DFT results

DFT-r2SCAN gives the (111) surface of SrZrF6 [Cmme] (ending in F over F and ZrF) an outer atoms move out from slab middle (F) of 0.23 Å.
DFT-r2SCAN predicts that the (001) surface of RhRuS4 [P21/c] (ending in 2 S over RhRu) has an outer atoms move out from slab middle (S) of -0.03 Å.